r2SCAN+rVV10 run on a-C:H (92 at.% C and 8 at.% H, ρ = 3.455 g/cm³) (remark: a learned potential made the glass) finished: Young's modulus (Y) = 982.790 GPa, mean number of nearest neighbours = 3.903, average distance between bonded atoms = 1.507 Å, formation energy = 0.596 eV atom⁻¹, calculated pressure = 38.859 GPa